tetragonal BaPbTi2O6 (P4/mmm, No. 123)
functional: CHGNet 0.3.0 (machine-learned potential)
unit cell volume (10 atoms): 128.3 Å³
volume per atom: 12.83 Å³

orthorhombic Mg2Cd3InCu2 (C222, No. 21)
functional: SevenNet-l3i5 (machine-learned potential)
remark: doubtful: it relaxed to a cell whose proportions differ from the given one's by over 8%
unit cell volume: 297.7 Å³
number of formula units Z: 2

Heusler TiCo2Al
functional: SOGGA
unit cell volume (16 atoms): 190.0 Å³
volume per atom: 11.87 Å³

L11 PtCu
functional: WC
cell volume (hexagonal axes): 80.83 Å³
number of formula units Z: 3
volume per atom: 13.47 Å³

orthorhombic BiInS3 (Ama2, No. 40)
functional: r2SCAN+rVV10
unit cell volume (Z = 4): 503.0 Å³

rhombohedral Ta2AlC (R-3m, No. 166)
functional: PBEsol
unit-cell volume (hexagonal axes, Z = 3): 172.8 Å³
volume per atom: 14.40 Å³

TiSHBr (R3m)
functional: LDA
unit cell volume (hexagonal axes, 12 atoms): 175.4 Å³

trigonal Rb2SiF6 (P-3m1, No. 164)
functional: r2SCAN
unit cell volume (9 atoms): 134.4 Å³

trigonal Al2GaAs3 (P3m1, No. 156)
functional: PBEsol
unit-cell volume (Z = 1): 137.1 Å³

orthorhombic Hf3NbO8 (Cmmm, No. 65)
functional: MACE-MPA-0 (machine-learned potential)
unit cell volume: 259.5 Å³
number of formula units Z: 2

CsCl-type LuHg (Pm-3m)
functional: PBEsol
volume of the conventional unit cell: 46.36 Å³
number of atoms in the cell: 2

montebrasite (LiAl(PO4)(OH))
functional: HSEsol
conventional cell volume: 157.7 Å³
number of atoms in the cell: 18